Simulation summary

According to DFT-r2SCAN, zinc-blende InSb (F$\bar{4}$3m) has a unit cell volume of 282.1 Å³, a number of atoms in the cell of 8 and a volume per atom of 35.26 Å³.

According to DFT-r2SCAN, LiTlMgTe2 (P42/mmc) has a unit cell volume (10 atoms) of 302.6 Å³.